Computed values

[GGA-PBEsol] lanthanum indium sulfide LaInS2 in R3m, #160: bulk modulus B0 = 39 GPa